First-principles data

With r2SCAN+rVV10 with HSE06 band edges, we obtain for Ti on Si's site in SiS2 (space group P21/c) a no. of unpaired e⁻ (charge +1) of 1, a no. of unpaired e⁻ (charge 0) of 0.00 and a no. of unpaired e⁻ (charge -1) of 1.